First-principles data

We ran PBEsol+DMFT on a (001) slab of FeAs4 in C2/m, monoclinic (13.9-Å-thick slab) and found that its electronic heat capacity coefficient γ is 5.340 mJ/(mol K²).
We ran PBEsol+DMFT on Ni2BaP4 in I4/mmm, tetragonal and found that its electronic heat capacity coefficient γ is 7.588 mJ/(mol K²).
We ran PBEsol+DMFT on V2Ti2Si4As3P in I4mm, tetragonal and found that its electronic heat capacity coefficient γ is 12.18 mJ/(mol K²).
We ran PBEsol+DMFT on a sheet of VZrHfS6 in P312, trigonal (1L nanosheet) and found that its electronic heat capacity coefficient γ is 83.880 mJ/(mol K²).